crystal, symmetry, method, self-consistent r2SCAN magnetocrystalline anisotropy constant K [MJ/m³], self-consistent r2SCAN magnetic anisotropy energy per magnetic atom [meV]
CuMn3Po4, P4/nmm, "r2SCAN with spin-orbit coupling, self-consistent", 4.29, 2.202